Computed values

With the relaxation of a second structure type (r2SCAN), we obtain for zinc-blende manganese(II) selenide a DFT band gap in the rock-salt structure of 1.51 eV.